DFT results

Task: estimate the r2SCAN+rVV10 result for RuO2 (ruthenium oxide) (C2/m).
Answer: volume of the unit cell (Z = 6) 197.6 Å³

Task: estimate the WC result for GeSn (Pmna).
Answer: cell volume 232.8 Å³ and number of formula units Z 4